Ti2Au2C in R-3m, (10-11) surface, 10.5 Å film | PET-MAD-S 1.6 (machine-learned potential) | surface energy 1.75 J/m²
α-Ta (111)/rhombohedral Al$_2$O$_3$ (0001) interface | r2SCAN+rVV10 | shortest distance across 2.29 Å | interface dipole 1.02 eV
LaCo4P12 in Im-3 | DFT-r2SCAN | field gradient's asymmetry (P) 0.86
Rb(H2SO4)(HSO4) in P21/c | DFT-r2SCAN | hole mass (at 12° from c) 13 m_e | hole mass (along b) 23 m_e | hole mass (at 12° from the normal to the bc plane) 24 m_e
CsPuIrO$_6$ in C2/m | r2SCAN+U | states at the Fermi level 0.12 per eV per atom
MoNi$_3$ in P6$_3$/mmc | HSEsol | lowest optical phonon at the zone centre (negative if imaginary) 133.2 cm⁻¹
tetragonal AgGaS$_2$ (101)/cubic CdS (100) heterointerface | r2SCAN+rVV10 with HSE06 band edges | valence offset (film less substrate) 0.208 eV | conduction offset (film less substrate) 0.369 eV
Ba$_2$VS$_3$F$_2$ in Pnma | DFT-r2SCAN | hole mass (along a) 16 m_e | hole mass (along c) 33 m_e
La$_2$Rh$_4$CuP$_3$ in P-4m2 | DFT-r2SCAN | mean interband ε2 from 800 to 2500 nm 29
Y$_5$AsTe$_4$ in I4/mmm | r2SCAN+rVV10 | bulk modulus 67 GPa
In2Te2S in Imm2 | HSE06 + spin-orbit coupling | undoped Seebeck coefficient (a, 900 K) -707 μV/K | undoped Seebeck coefficient (b, 900 K) -413 μV/K | undoped Seebeck coefficient (c, 900 K) -572 μV/K
rhombohedral KDyS$_2$ (10-14)/tetragonal BaTiO$_3$ (210) heterointerface | r2SCAN+rVV10 with HSE06 band edges (remark: 4f levels left out) | valence offset (film less substrate) 0.925 eV | conduction offset (film less substrate) 0.802 eV
Ag$_4$CuF$_5$ in I4/m | DFT-HSE06 | sizes of the largest moments within atomic spheres (Cu) 0.82 μB
alpha-Tb$_2$S$_3$, at 300 K | DFT-r2SCAN | median free path (heat carriers) 27 nm | median speed (heat carriers) 2.4 km/s | median lifetime (heat carriers) 11 ps
TiSiO$_4$ in I4$_1$md | DFT-r2SCAN | density 4.266 g/cm³ | mean distance to the nearest neighbour 1.787 Å | lattice constant a 6.180 Å | lattice constant c 5.705 Å | mean distance from Ti to its 6 nearest neighbours 1.940 Å
ordered Mg$_{0.25}$Zn$_{0.75}$S in I-42m, H interstitial (H$_{i}$) | DD-RSH-CAM | transition level above valence band (+1/-1) 2.77 eV | transition level below conduction band (+1/-1) 1.64 eV
SrPd4Si2 in P42/mnm | DFT-r2SCAN (remark: −0.42 eV on another face) | adsorption energy of H by r2SCAN -0.62 eV
KSmP$_2$S$_6$ in P2$_1$, at 300 K | DFT-r2SCAN | lattice thermal conductivity 1.1 W/(m K) | isotopically pure lattice thermal conductivity 1.1 W/(m K) | lattice thermal conductivity in 100 nm grains 0.80 W/(m K) | lattice thermal diffusivity 0.74 mm²/s | isochoric heat capacity 1.46 MJ/(m³ K) | heat capacity weighted anharmonic linewidth percent of frequency 2.5
Ti$_3$VW in P-1 | DFT-r2SCAN | field gradient Vzz (V) 2.78 ×10²¹ V/m² | field gradient's asymmetry (V) 0.52 | quadrupole coupling size (V) 3.49 MHz | highest NQR line (V) 0.728 MHz | field gradient Vzz (W) -15.5 ×10²¹ V/m² | field gradient's asymmetry (W) 0.27
Pb$_2$O$_3$ in P2$_1$/c | DFT-PBEsol (remark: without LO-TO splitting) | top optical phonon 546 cm⁻¹
BaSn$_2$Bi in Cmcm | r2SCAN+rVV10 | interband ε2 (3 eV) 15 | interband ε2 (5 eV) 5.6
zinc-blende InP in F-43m, S substitutional on P adjacent to the P vacancy (S$_{P}$–V$_{P}$) | DFT-r2SCAN (remark: at or just beyond a band edge in HSE06) | transition level above valence band (+4/+2) -0.39 eV
calcite-type ScBO$_3$, H interstitial (H$_{i}$), in the growth that favours it most | r2SCAN with HSE06 band edges | formation energy with Fermi level in mid gap 1.26 eV
Ru$_3$CuAl$_4$ in P4/mmm | DFT-PBEsol | lowest optical phonon at the zone centre (negative if imaginary) 110.6 cm⁻¹ | resistivity from phonons at 300 K (in the basal plane) 8.322 μΩ cm | resistivity from phonons at 300 K (along c) 18.21 μΩ cm | electron-phonon coupling constant λ 0.197 | electrons' mean free path at 300 K 14.14 nm
Bi$_2$STeI$_2$, Br substitutional on I (Br$_{I}$) (site 2 of 2) in a sheet, 1 in 12 | vdW-DF-cx (remark: doubtful) | ionization potential 6.23 eV
Sr$_2$NF in Fd-3m, (2 1 0) facet, terminated by Sr over Sr$_2$N$_2$F$_2$, from the bulk band edges | DFT-r2SCAN | surface ionization energy 2.43 eV
Ca$_2$ZnSb$_2$ in Cmc2$_1$ | r2SCAN+rVV10 | energy above hull 0.0 meV/atom | cohesive energy 3.30 eV/atom | density 4.66 g/cm³ | formation energy with spin-orbit coupling -0.956 eV/atom
B2 VRu in Pm-3m | DFT-HSE06 | elastic constant C44 78.10 GPa | Poisson's ratio (Hill average) 0.383 | longitudinal speed of sound in a polycrystal 6.325 km/s | transverse speed of sound in a polycrystal 2.753 km/s | elastic Debye temperature 392.8 K
CuHgInTe$_3$ in P2$_1$ | DFT-HSE06 | energy of formation -0.37 eV per atom
ZrO$_2$ glass, N interstitial (N$_{i}$), mean over sites, Fermi level at the valence band's top, against N2 molecules | DFT-r2SCAN (remark: the same calculation in HSE06 failed its lab check; a learned potential made the glass) | formation energy (charge +1) 1.84 eV | formation energy (charge 0) 3.49 eV | formation energy (charge -1) 5.23 eV | formation energy (charge -2) 7.93 eV | formation energy (charge -3) 9.70 eV
C4H8CuN2O6 in P21/c | r2SCAN+rVV10 shifted to the HSE06 gap | refractive index at long wavelengths 1.54 | electronic permittivity 2.38 | refractive index at 589 nm 1.56 | birefringence at long wavelengths 0.096 | birefringence at 589 nm 0.101 | Abbe number 44
In2Si2O7 in P21/m | mBJ (remark: doubtful) | hole mass (harmonic mean over directions) 5.411 m_e